Computed values

| Compound | Space group | Functional | Result |
|---|---|---|---|
| Bi1 Ga2 Hf5 | I4/mcm, No. 140 | r2SCAN | interband ε2 (0.5 eV) 70; interband ε2 (0.75 eV) 38; interband ε2 (1 eV) 27; interband ε2 (1.25 eV) 16; interband ε2 (1.5 eV) 14; interband ε2 (2 eV) 16 |
| Er2 Mn3 Si5 | P4/mnc, No. 128 | r2SCAN | interband ε2 (0.5 eV) 46; interband ε2 (0.75 eV) 33; interband ε2 (1 eV) 31; interband ε2 (1.25 eV) 27; interband ε2 (1.5 eV) 23; interband ε2 (2 eV) 20 |
| Al8 Au4 Si1 Sr1 | P4mm, No. 99 | r2SCAN | interband ε2 (0.5 eV) 90; interband ε2 (0.75 eV) 62; interband ε2 (1 eV) 32; interband ε2 (1.25 eV) 18; interband ε2 (1.5 eV) 12; interband ε2 (2 eV) 6.0 |
| Mg2Pd4Al3 | C2/m | r2SCAN | interband ε2 (3 eV) 7.3; interband ε2 (5 eV) 6.4 |
| La1 Rh1 Sn1 | Pnma, No. 62 | r2SCAN | interband ε2 (0.5 eV) 39; interband ε2 (0.75 eV) 41; interband ε2 (1 eV) 38; interband ε2 (1.25 eV) 33; interband ε2 (1.5 eV) 23; interband ε2 (2 eV) 14 |
| Ir1 Pt5 Ti2 | Pbam, No. 55 | r2SCAN | interband ε2 (0.5 eV) 34; interband ε2 (0.75 eV) 43; interband ε2 (1 eV) 42; interband ε2 (1.25 eV) 32; interband ε2 (1.5 eV) 28; interband ε2 (2 eV) 41 |
| Fe1 Ir1 Mn1 V1 | F-43m, No. 216 | r2SCAN | interband ε2 (3 eV) 20; interband ε2 (5 eV) 10 |
| Al3 Ir1 Zr2 | P63/mmc, No. 194 | r2SCAN | interband ε2 (0.5 eV) 40; interband ε2 (0.75 eV) 29; interband ε2 (1 eV) 29; interband ε2 (1.25 eV) 24; interband ε2 (1.5 eV) 25; interband ε2 (2 eV) 20 |
| Bi2 Pt1 Sr1 | Cmcm, No. 63 | r2SCAN+rVV10 | interband ε2 (0.5 eV) 58; interband ε2 (0.75 eV) 45; interband ε2 (1 eV) 25; interband ε2 (1.25 eV) 21; interband ε2 (1.5 eV) 16; interband ε2 (2 eV) 12 |
| Zr2NiPt | Amm2 | r2SCAN | interband ε2 (0.5 eV) 69; interband ε2 (0.75 eV) 57; interband ε2 (1 eV) 43; interband ε2 (1.25 eV) 33; interband ε2 (1.5 eV) 26; interband ε2 (2 eV) 19 |
| Al1 Sn1 Sr1 Zn2 | I4mm, No. 107 | r2SCAN | interband ε2 (3 eV) 22; interband ε2 (5 eV) 4.5 |
| Pd1 S4 Se2 V2 | C2/m, No. 12 | r2SCAN+rVV10 | interband ε2 (3 eV) 15; interband ε2 (5 eV) 7.8 |
| Ga2 Mg1 Ni3 | P6/mmm, No. 191 | r2SCAN | interband ε2 (0.5 eV) 75; interband ε2 (0.75 eV) 43; interband ε2 (1 eV) 35; interband ε2 (1.25 eV) 29; interband ε2 (1.5 eV) 20; interband ε2 (2 eV) 12 |
| YRh2Pd3 | Cmmm | r2SCAN | interband ε2 (0.5 eV) 85; interband ε2 (0.75 eV) 55; interband ε2 (1 eV) 44; interband ε2 (1.25 eV) 36; interband ε2 (1.5 eV) 29; interband ε2 (2 eV) 22 |
| Ga2 Pt4 Zn5 | P2/m, No. 10 | r2SCAN | interband ε2 (0.5 eV) 72; interband ε2 (0.75 eV) 39; interband ε2 (1 eV) 29; interband ε2 (1.25 eV) 25; interband ε2 (1.5 eV) 16; interband ε2 (2 eV) 9.5 |
| Ni2 Sc2 Si3 | Cmcm, No. 63 | r2SCAN | interband ε2 (3 eV) 13; interband ε2 (5 eV) 10 |
| Si1 Ta1 | P213, No. 198 | r2SCAN | interband ε2 (0.5 eV) 39; interband ε2 (0.75 eV) 34; interband ε2 (1 eV) 26; interband ε2 (1.25 eV) 24; interband ε2 (1.5 eV) 23; interband ε2 (2 eV) 19 |
| Al12 Mg1 Sc3 | P4/mmm, No. 123 | r2SCAN | interband ε2 (0.5 eV) 46; interband ε2 (0.75 eV) 34; interband ε2 (1 eV) 29; interband ε2 (1.25 eV) 31; interband ε2 (1.5 eV) 31; interband ε2 (2 eV) 44 |
| Cu2 F3 | Imm2, No. 44 | r2SCAN+U | interband ε2 (3 eV) 0.73; interband ε2 (5 eV) 0.56 |
| Ag1 As1 Ru1 | P4/nmm, No. 129 | r2SCAN | interband ε2 (3 eV) 11; interband ε2 (5 eV) 8.9 |
| Ag5 Ga7 Sr1 | Imm2, No. 44 | r2SCAN | interband ε2 (0.5 eV) 123; interband ε2 (0.75 eV) 89; interband ε2 (1 eV) 72; interband ε2 (1.25 eV) 48; interband ε2 (1.5 eV) 40; interband ε2 (2 eV) 24 |
| Pt1 Te1 Y2 | R-3m, No. 166 | r2SCAN+rVV10 | interband ε2 (3 eV) 7.2; interband ε2 (5 eV) 7.6 |
| CaYCu2Si4 | Amm2 | r2SCAN | interband ε2 (0.5 eV) 54; interband ε2 (0.75 eV) 37; interband ε2 (1 eV) 27; interband ε2 (1.25 eV) 21; interband ε2 (1.5 eV) 17; interband ε2 (2 eV) 22 |
| La4RhAgAu2 | R-3m | r2SCAN | interband ε2 (3 eV) 11; interband ε2 (5 eV) 7.7 |